First-principles data

When Pb2FeNbO6 [#225] (+2.4% strain along the [110] axis, no transverse cell relaxation) is calculated with DFT-r2SCAN (remark: not the ground state), the highest spin magnetic moment among all atomic sites is 4.139 μB, the E(ε) − E(0) is 5.855 meV/atom and the uniaxial stress (tension positive) is 6.369 GPa. In experiments on unstrained PbFe0.5Nb0.5O3 (alloy, rhombohedral perovskite, R3), the ordered moment is 0.8 μB (polycrystal, for Fe, 77 K, neutron diffraction).

We ran DFT-r2SCAN on ScNi2B2C [I4/mmm] (remark: metallic, and in good metals electrons carry most of the heat) and found that its ratio of bulk to shear moduli (K/G) is 2.68, its longitudinal elastic wave velocity (vl) is 7.62 km/s, its shear-wave speed cs is 3.81 km/s, its vm is 4.27 km/s, its Debye temperature θD is 590 K and its κL,min is 1.8 W/(m·K).

We ran DFT-r2SCAN on ZnGa2SiAs4 [#121] (at a temperature of 300 K) and found that its median mean free path of heat-carrying phonons is 260 nm, its median vg of heat-carrying phonons is 2.7 km/s and its median phonon scattering time for heat-carrying modes is 85 ps.

We ran r2SCAN+rVV10 on C2H4N5NaO6 [#15] and found that its mh* (8° from c) is 22 mₑ and its hole mass mh (⊥ to that direction) is 14 mₑ.

When a dilute Cu solute in ordered Hf0.5Ti0.5N [#123] is calculated with DFT-r2SCAN (remark: it replaces Ti; with a chemical potential of -2.13 eV for the replaced atom), the E_sol relative to the pure solute element is 1.39 eV.

We ran r2SCAN+D3(BJ) on C4H5N3O2 [P1] (-1% uniaxial strain along [010]) and found that its calculated bandgap energy is 2.46 eV.

We ran r2SCAN+rVV10 on trigonal GeO2(10-11) on top of GaF3(10-14) and found that its shortest interatomic distance across the interface is 1.73 angstrom and its interfacial dipole shift is -1.68 eV.

We ran DFT-r2SCAN on SrAu4Te [#216] and found that its 11 component of the elastic stiffness tensor in Voigt notation is 118 GPa, its 12 component of the elastic stiffness tensor in Voigt notation is 79.8 GPa and its 44 component of the elastic stiffness tensor in Voigt notation is 25.4 GPa.

When In5Te3 [#63] is calculated with r2SCAN+rVV10, the indium 5s density of states at the Fermi energy per eV per indium atom is 0.19, the indium 5p density of states at the Fermi energy per eV per indium atom is 0.094, the tellurium 5s density of states at the Fermi energy per eV per tellurium atom is 0.018 and the tellurium 5p density of states at the Fermi energy per eV per tellurium atom is 0.34.

We ran r2SCAN+rVV10 with HSE06 band edges on I-42d ZnSnSb2(110) on I-42d AgAlTe2(110), fit 3 (remark: this method missed its lab check) and found that its valence-band offset (ZnSnSb2 minus AgAlTe2) is 0.90 eV and its conduction-band offset (ZnSnSb2 minus AgAlTe2) is -0.70 eV.

We ran r2SCAN+rVV10 shifted to the HSE06 gap on Sr4P2O [Cmce] and found that its calculated onset energy in excess of the band gap Eg is 0.07 eV, its direct absorption onset at α = 10 μm⁻¹ is 2.84 eV, its coefficient of direct absorption for 589 nm light is 1.5 per μm and its theoretical maximum power conversion efficiency of a 0.5 μm thick solar cell from direct absorption is 20.2 %.

When the (100) surface of CaTe2 [Pa-3] is calculated with DFT-r2SCAN, the surface energy σ is 0.31 J m-2.

We ran DFT-r2SCAN on PbBiVO5 [#2] and found that its highest LO frequency of the IR-active modes is 896 cm-1.

When Sr3Ga3Al [#12] is calculated with DFT-r2SCAN, the volume-specific absorption cross-section σ_abs/V of a small sphere in H₂O (400–700 nm) is 17 μm²/μm³ and the volume-specific absorption cross-section σ_abs/V of a small sphere in H₂O (700–1350 nm) is 6.0 μm²/μm³.

We ran DFT-r2SCAN on the Sr4LaO(BO3)3 (0 1 0) surface [#8] (remark: perhaps lowered by a distortion) and found that its surface energy σ is 1.89 J m-2.

When MgAg4Ga2 [#139] is calculated with DFT-r2SCAN, the unscreened plasma frequency is 6.55 eV, the √⟨v_F²⟩ is 10.8 ×10⁵ m/s, the interconnect figure of merit ρλ is 13.2 ×10⁻¹⁶ Ω m², the minimum plasma frequency is 6.03 eV, the maximum Drude plasma frequency is 6.79 eV and the electrical resistivity times electron mean free path (ρ·λ) for transport along the best axis is 12.1 ×10⁻¹⁶ Ω m².

When Nb2AuC [P63/mmc] is calculated with TM, the enthalpy of formation is -0.48 eV per atom.

When NbNi2TeSe2 [#11] is calculated with r2SCAN+rVV10, the interband contribution to ε2 at 3 eV is 11 and the interband contribution to ε2 at 5 eV is 5.6.

When Gd2OsIrP2O2 [P-4m2] is calculated with DFT-r2SCAN, the atomic volume is 16.0 Å^3/atom.

When Sr3BiRhO6 [#167] is calculated with DFT-r2SCAN, the static dielectric constant κ is 20.1.

We ran PBEsol+DMFT on V3S3Se2Te [P3m1] and found that its max. long-lived d moment (PM state) is 0.653 μB, its maximum instantaneous local moment of a d shell is 1.919 μB and its mass enhancement m*/m is 1.584.

We ran DFT-r2SCAN on HfNb2O5 [#2] and found that its ρ_calc is 6.71 g cm⁻³, its energy above the convex hull of competing phases is 90 meV/atom and its cohesive energy Ec is 7.13 eV per atom.

When Cr2SbS2 [#11] is calculated with DFT-r2SCAN, the 44 component of the elastic stiffness tensor in Voigt notation is 39.1 GPa, the 55 component of the elastic stiffness tensor in Voigt notation is 35.2 GPa, the 66 component of the elastic stiffness tensor in Voigt notation is 39.1 GPa, the 15 component of the elastic stiffness tensor in Voigt notation is 8.4 GPa, the 25 component of the elastic stiffness tensor in Voigt notation is 1.0 GPa and the 35 component of the elastic stiffness tensor in Voigt notation is 15.1 GPa.

We ran DFT-PBEsol on ω-zirconium and found that its lowest ω_opt(Γ) (< 0 if imaginary) is 67.63 cm-1.